r2SCAN meta-GGA run on tetragonal GaTiCo2 (#123) finished: g(EF) = 0.27 per eV per atom
r2SCAN meta-GGA run on hexagonal RhTiP (#189) finished: g(EF) = 0.41 per eV per atom
r2SCAN meta-GGA run on tetragonal PdMo2Ti3 (#123) finished: g(EF) = 0.96 per eV per atom
r2SCAN meta-GGA run on orthorhombic GaAu2Cu4 (#65) finished: g(EF) = 0.35 per eV per atom
r2SCAN meta-GGA run on tetragonal AuIrMg2 (#123) finished: g(EF) = 0.21 per eV per atom
r²SCAN+rVV10 run on monoclinic Nb2SiTe4 (#10) finished: g(EF) = 0.24 per eV per atom
r2SCAN meta-GGA run on tetragonal Al6Zn2La (#123) finished: g(EF) = 0.54 per eV per atom
r2SCAN meta-GGA run on hexagonal Tl2Eu (#194) finished: g(EF) = 0.20 per eV per atom
r2SCAN meta-GGA run on monoclinic Mo4VTi (#12) finished: g(EF) = 0.65 per eV per atom
r2SCAN meta-GGA run on tetragonal PtRuSc2 (#123) finished: g(EF) = 0.25 per eV per atom
r2SCAN meta-GGA run on tetragonal In2Ca4N (#141) finished: g(EF) = 0.28 per eV per atom
r2SCAN meta-GGA run on cubic GaRhNiMg (#216) finished: g(EF) = 0.47 per eV per atom
r2SCAN meta-GGA run on hexagonal Ru2ZrBa3O9 (#194) finished: g(EF) = 0.28 per eV per atom
r2SCAN meta-GGA run on MnPdCu4 (C2/m) finished: g(EF) = 0.32 per eV per atom
r2SCAN meta-GGA run on tetragonal GaRh6Mo (#123) finished: g(EF) = 0.68 per eV per atom
r2SCAN meta-GGA run on orthorhombic SnInAg2Ba (#44) finished: g(EF) = 0.45 per eV per atom
r2SCAN meta-GGA run on tetragonal In4Pd15Cr (#123) finished: g(EF) = 0.74 per eV per atom
r2SCAN meta-GGA run on hexagonal Al12Pt7Ca2 (#174) finished: g(EF) = 0.32 per eV per atom
r2SCAN meta-GGA run on cubic GaHfRu2 (#225) finished: g(EF) = 0.88 per eV per atom
r2SCAN meta-GGA run on monoclinic Sn6Rh2Ni (#14) finished: g(EF) = 0.36 per eV per atom
r2SCAN meta-GGA run on orthorhombic CrTaSi2 (#55) finished: g(EF) = 0.55 per eV per atom
r2SCAN meta-GGA run on tetragonal WMn2Si (#123) finished: g(EF) = 0.24 per eV per atom
r2SCAN meta-GGA run on orthorhombic Cu3Ni5 (#65) finished: g(EF) = 0.77 per eV per atom
r2SCAN meta-GGA run on monoclinic MoV5 (#12) finished: g(EF) = 1.11 per eV per atom
r2SCAN meta-GGA run on MnNi3 (R-3m) finished: g(EF) = 0.65 per eV per atom
r2SCAN meta-GGA run on LaCu3 (Pnma) finished: g(EF) = 0.45 per eV per atom
r2SCAN meta-GGA run on monoclinic Mg2SrBa6 (#12) finished: g(EF) = 0.78 per eV per atom
r2SCAN meta-GGA run on hexagonal Al2FeY6 (#189) finished: g(EF) = 0.70 per eV per atom
r2SCAN meta-GGA run on orthorhombic Ga3La2 (#64) finished: g(EF) = 0.57 per eV per atom
r2SCAN meta-GGA run on hexagonal SnRhNd (#189) finished: g(EF) = 0.79 per eV per atom
r²SCAN+rVV10 run on rhombohedral YbCaPBr (#160) finished: g(EF) = 0.44 per eV per atom
r2SCAN meta-GGA run on tetragonal SnPt5P (#123) finished: g(EF) = 0.33 per eV per atom